DFT results

rVV10 predicts that monoclinic Al₂PtMo₄Nb (#6) has a cell volume V (8 atoms) of 128.2 Å³.

DFT (r2SCAN) predicts that tetragonal Pt₆RhHf (#123) has a unit cell volume of 124.6 Å³ and a number of atoms in the cell of 8.

r2SCAN+rVV10 predicts that rhombohedral Si₄BC₄P (#160) has a unit cell volume (hexagonal axes) of 317.1 Å³ and a number of atoms in the cell of 30.

PBE+U gives orthorhombic MnRh₃O₆ (#65) a unit-cell volume (Z = 2) of 226.6 Å³.

r2SCAN+rVV10 gives orthorhombic Au₅Sr₂Sb₃ (#72) a unit-cell volume of 972.8 Å³ and a number of atoms in the cell of 40.

LAK gives tetragonal CdMgS₂ (#123) a volume of the unit cell of 79.01 Å³ and a number of atoms in the cell of 4.

hybrid DFT (HSE06) gives orthorhombic Ag₃Cd₂ (#71) a unit-cell volume (Z = 2) of 188.6 Å³.

r2SCAN+rVV10 gives monoclinic RhLu₄I₅ (#12) a unit cell volume (20 atoms) of 642.6 Å³ and a volume per atom of 32.13 Å³.